DFT results

Crystal, Space group, Case, Theory, Smallest direct quasiparticle gap from G0W0 on top of r2SCAN [eV], Offset of the smallest direct gap above the band gap in G0W0 starting from r2SCAN [eV]
rhombohedral K₂Th₂P₃F, R-3m, -, G0W0@r²SCAN, 1.79, 0.11
KNaAl2S4, P21, start: r²SCAN, G0W0@r²SCAN, 5.62, 0.01